DFT results

ZrTiPd2Sn2 (Pm) by r2SCAN -> energy above hull 11 meV/atom, cohesive energy 4.92 eV/atom, density 7.95 g/cm³, formation energy with spin-orbit coupling -0.737 eV/atom
WPt2 (Immm), substitutional Zn impurity at the Pt site, 1 out of 18 by PBEsol -> density of states within about 0.4 eV of the Fermi level 0.512 states/eV per atom
CoNi5Zn4 (P4/mmm) by r2SCAN -> field gradient Vzz (Co) 3.95 ×10²¹ V/m², field gradient's asymmetry (Co) 0.00, quadrupole coupling size (Co) 40.1 MHz, highest NQR line (Co) 8.59 MHz
Ca2MnTiO6 (I4/m) by r²SCAN+U -> electron density of states mass 1.5 m_e, effective density of conduction states at 300 K 4.5e+19 per cm³, distance to the next conduction band of its spin 0.38 eV, hole mass 2.0 m_e, hole density of states mass 6.9 m_e, effective density of valence states at 300 K 4.6e+20 per cm³